At the DFT-HSE06 level, NiTa₇ in Im3̄m, #229 (biaxially strained by +2.25% in the (110) plane, cell otherwise fixed) shows a computed E_g of 0.00 eV.